Compound & Space group & Case & Method & Remark & Result \\
\hline
Mg2AlCr3S8 & R-3m & at 600 K & r²SCAN & - & κL,a 8.6 W m-1 K-1; κ_lat (b axis) 8.6 W m-1 K-1; κL along c 7.7 W m-1 K-1 \\
Hf₂SnPtS₈ & C2/m, monoclinic & - & PBEsol & - & mean atomic volume 21.7 Å³ per atom \\
Cs2CuNbSe4 & Fddd & - & revTPSS & - & heat of formation -1.00 eV atom⁻¹ \\
CaIn₂P₂ & P6₃/mmc, hexagonal & Ge incorporated on the P sublattice (Ge(P)), at the chemical potential limit most favorable to the defect & r2SCAN with HSE06 band edges & - & defect formation energy at the valence band maximum (q = 0) 0.52 eV; defect formation energy at the valence band maximum (q = -1) 0.53 eV \\
Te₀.₅As₀.₃Ge₀.₂ glass & - & - & r2SCAN+rVV10 & a learned potential made the glass & harmonic specific heat at 100 K 0.187 kJ/(kg K); harmonic specific heat at 150 K 0.215 kJ/(kg K); harmonic specific heat at 200 K 0.228 kJ/(kg K); harmonic specific heat at 250 K 0.234 kJ/(kg K); harmonic specific heat at 300 K 0.238 kJ/(kg K); harmonic specific heat at 400 K 0.242 kJ/(kg K) \\
Ru₃CuAl₄ & P4/mmm, tetragonal & - & PBEsol & - & heat of formation -0.60 eV atom⁻¹ \\
InGa2 & Cmmm & - & r²SCAN & - & ε″ (interband, 0.5 eV) 266; ε″ (interband, 0.75 eV) 97; ε″ (interband, 1 eV) 70; ε″ (interband, 1.25 eV) 57; ε″ (interband, 1.5 eV) 39; ε″ (interband, 2 eV) 18 \\
CaIrGaAl₃ & Pmma, orthorhombic & - & r²SCAN & - & ε″ (interband, 0.5 eV) 15; ε″ (interband, 0.75 eV) 12; ε″ (interband, 1 eV) 9.8; ε″ (interband, 1.25 eV) 9.3; ε″ (interband, 1.5 eV) 11; ε″ (interband, 2 eV) 27 \\